Simulation summary

[r²SCAN] YIrH6 (space group R-3m), 193Ir Mössbauer spectrum: isomeric shift of iridium referred to Ir metal = 0.78 mm/s
[r²SCAN] Fe2IrPt5 (space group Pbam), 193Ir Mössbauer spectrum: isomeric shift of iridium referred to Ir metal = -0.21 mm/s
[r²SCAN] Fe2IrPt9 (space group P4/mmm), 193Ir Mössbauer spectrum: isomeric shift of iridium referred to Ir metal = -0.74 mm/s
[r²SCAN] IrSbS (space group Pbca, orthorhombic), 193Ir Mössbauer parameters: isomeric shift of iridium referred to Ir metal = -0.64 mm/s
[r²SCAN] Y3Ir2 (space group R-3, rhombohedral), 193Ir Mössbauer parameters: isomeric shift of iridium referred to Ir metal = 2.33 mm/s
[r²SCAN] NbRhIrIn (space group I-4m2, tetragonal), 193Ir Mössbauer parameters: isomeric shift of iridium referred to Ir metal = 0.07 mm/s
[r²SCAN] Ba2Ir2As2N (space group P-1, triclinic), 193Ir Mössbauer parameters: isomeric shift of iridium referred to Ir metal = 0.10 mm/s
[r²SCAN] Sr3Co2IrO9 (space group C2, monoclinic), 193Ir Mössbauer parameters: isomeric shift of iridium referred to Ir metal = 0.73 mm/s
[r²SCAN] LaEuIr2B2N2 (space group P4mm, tetragonal), 193Ir Mössbauer parameters: isomeric shift of iridium referred to Ir metal = 0.69 mm/s
[r²SCAN] Zr3Ir2PdZn3 (space group P-62m, hexagonal), 193Ir Mössbauer parameters: isomeric shift of iridium referred to Ir metal = 1.96 mm/s
[r²SCAN] Hf2FeIr (space group P4/mmm, tetragonal), 193Ir Mössbauer parameters: isomeric shift of iridium referred to Ir metal = 1.38 mm/s
[r²SCAN] CaIr2Si2 (space group I4/mmm, tetragonal), 193Ir Mössbauer parameters: isomeric shift of iridium referred to Ir metal = -0.09 mm/s
[r²SCAN] WNiIr2 (space group Pmmm, orthorhombic), 193Ir Mössbauer parameters: isomeric shift of iridium referred to Ir metal = 0.78 mm/s
[r²SCAN] Y8IrAg2 (space group C2/m, monoclinic), 193Ir Mössbauer parameters: isomeric shift of iridium referred to Ir metal = 2.16 mm/s
[r²SCAN] SrIr2GeAs (space group I4mm, tetragonal), 193Ir Mössbauer parameters: isomeric shift of iridium referred to Ir metal = -0.80 mm/s
[r²SCAN+rVV10] BiIrI6 (space group C2, monoclinic), 193Ir Mössbauer parameters: isomeric shift of iridium referred to Ir metal = -1.83 mm/s
[r²SCAN] BaNiIrO6 (space group P312), 193Ir Mössbauer spectrum: isomeric shift of iridium referred to Ir metal = 0.92 mm/s
[r²SCAN] EuIr2B2 (space group Fddd), 193Ir Mössbauer spectrum: isomeric shift of iridium referred to Ir metal = 1.04 mm/s